crystal  space group  method  result
Pd2NiIn4 intermetallic  R-3m  DFT-PBEsol  conventional cell volume (hexagonal axes) 416.7 Å³; number of formula units Z 3; volume per atom 19.84 Å³
BaRhIrCu  R3m  DFT (r2SCAN)  conventional cell volume (hexagonal axes) 272.3 Å³; number of formula units Z 3